Simulation summary

Co1 Ir1 Mo1 W1 in Pmmm, -1.2% biaxial strain in the (001) plane; HISS; average volume per atom: 13.4 A^3/atom
C1 Co2 Sc1 in P6$_2$22; PET-MAD-S 1.6 (machine-learned potential); average volume per atom: 11.1 A^3/atom
As1 Si1 V1 in Pnma; r2SCAN+rVV10; average volume per atom: 14.1 A^3/atom
Ce2BiN in P4/nmm; r2SCAN+rVV10; average volume per atom: 25.8 A^3/atom
At1 Cl1 H8 N2 in F$\bar{4}$3m, at 1.5 GPa; PET-MAD-S 1.6 (machine-learned potential); average volume per atom: 11.4 A^3/atom
As1 Cs1 Sr1 in Pnma; r2SCAN+rVV10; average volume per atom: 36.8 A^3/atom
ordered Sr$_{1.5}$Ca$_{0.5}$Cu in P4/mmm; SevenNet-0 (machine-learned potential); average volume per atom: 33.3 A^3/atom
Li1 P1 Ru1 Zr1 in F$\bar{4}$3m; vdW-DF-cx; average volume per atom: 14.1 A^3/atom
B2 Ga3 Nb1 in P3m1; r²SCAN; average volume per atom: 13.6 A^3/atom
C$_2$H$_2$Cl$_4$ in P2$_1$/c, at 1 GPa; SevenNet-l3i5+D3(BJ) (machine-learned potential); average volume per atom: 16.3 A^3/atom
Al3 Ge2 Y2 in C2/m; r²SCAN; average volume per atom: 19.8 A^3/atom
Fe1 Ru2 in I4/mmm; WC; average volume per atom: 12.6 A^3/atom
Pb1 S1 Se1 Sn1 in P2/m, -1% uniaxial strain along [100]; GGA-PBEsol; average volume per atom: 25.9 A^3/atom
BiGaO3 in Pc; r2SCAN+rVV10; average volume per atom: 12.8 A^3/atom
Ga1 Sn2 Ti5 in I4/mcm; r²SCAN; average volume per atom: 17.9 A^3/atom
Be2 Li6 O5 in C2; r²SCAN; average volume per atom: 8.1 A^3/atom
Lu3CdC2 in P63/mmc; r²SCAN; average volume per atom: 19.4 A^3/atom
Co4NiPtGa6 in I4/mmm; GGA-PBEsol; average volume per atom: 12.1 A^3/atom
Al2 Se1 Te2 in Cmc2$_1$; optB88-vdW; average volume per atom: 30.4 A^3/atom
CdZnS2 in P-4m2, at 1 GPa; Stillinger-Weber (force field); average volume per atom: 21.9 A^3/atom
Co4 Si3 in P2$_1$; r²SCAN; average volume per atom: 10.8 A^3/atom
Bi2 S1 Se2 in R$\bar{3}$m; r2SCAN+D3(BJ); average volume per atom: 28.0 A^3/atom
Ba2 Nb3 O12 W1 in R$\bar{3}$m; r2SCAN+U; average volume per atom: 15.7 A^3/atom
Cs1 S4 V14 in P4/mmm; r²SCAN; average volume per atom: 16.3 A^3/atom